First-principles data

formula  space group  method  remark  volume of the conventional unit cell [Å³]  number of atoms in the cell
CdI2-type MgI2  P-3m1  PBE+D3  doubtful  104.0  3